Computed values

trigonal WMoSeS$_{3}$ (space group P3m1); r²SCAN+D4; unit cell volume 123.0 Å³; number of atoms in the cell 6